DFT results

Within PBEsol with the coupling to phonons, protactinium technetium germanide (PaTcGe) in Pnma is found to have a γ of 8.26 mJ/(mol K²).